crystal; symmetry; case; functional; result
Ca4ZrNb3N8; R-3m; -; r2SCAN; "absolute value of the nuclear quadrupole coupling constant of niobium 17.3 MHz; highest nuclear quadrupole resonance frequency of niobium 2.78 MHz"
dipotassium tetrathionate; Cc; nitrogen replacing oxygen, position 4a, x/a = 0.12, y/b = 0.06, z/c = 0.44; HSE06; "ε(0/+) − Ev 1.28 eV; Ec − ε(0/+) 3.83 eV; ε(−/0) − Ev 2.16 eV; Ec − ε(−/0) 2.95 eV"